Computed values

Task: estimate the PBE result for Ag$_3$SbSe$_3$ (space group R3c).
Answer: unit-cell volume (hexagonal axes, 42 atoms) 1090 Å³ and volume per atom 25.95 Å³

Q: What does r2SCAN give for Hf5MoN6 (space group C2/m)?
A: The unit-cell volume (24 atoms) is 273.1 Å³.

Task: estimate the r2SCAN result for Li$_4$ZnGa$_2$ (space group R$\bar{3}$m).
Answer: unit-cell volume (hexagonal axes, Z = 6) 617.4 Å³

Q: What does r2SCAN give for Fe$_5$Ir (space group Cmmm)?
A: The unit-cell volume (Z = 2) is 148.3 Å³.

Task: estimate the HSE06 result for Mg$_3$ZnGa$_2$Al$_3$ (space group P$\bar{6}$2m).
Answer: unit-cell volume 164.7 Å³ and number of formula units Z 1

Task: estimate the PET-MAD-S 1.6 (machine-learned potential) result for MoS$_3$ (space group Imma).
Answer: unit-cell volume (16 atoms) 304.5 Å³

Task: estimate the r2SCAN result for Mg$_2$ScO$_2$(BO$_3$) (space group Pm).
Answer: unit-cell volume (Z = 2) 181.1 Å³

Q: What does LDA give for NbSe$_2$ (space group P6$_3$/mmc)?
A: The unit-cell volume is 120.2 Å³ and the number of atoms in the cell is 6.